Within r2SCAN+rVV10, CaLaAgTe3 in P21/m is found to have a rms displacement along one axis at 298 K (Ag) of 0.137 Å, a rms displacement along one axis at 298 K (Ca) of 0.110 Å, a rms displacement along one axis at 298 K (La) of 0.100 Å and a rms displacement along one axis at 298 K (Te) of 0.106 Å.